Computed values

crystal, space group, method, field gradient Vzz (H) [×10²¹ V/m²], field gradient's asymmetry (H), quadrupole coupling size (H) [MHz], highest NQR line (H) [MHz], field gradient Vzz (C) [×10²¹ V/m²], field gradient's asymmetry (C)
Nd(HCO2)3, "R3m, No. 160", r²SCAN, 2.39, 0.06, 0.165, 0.127, 4.48, 0.61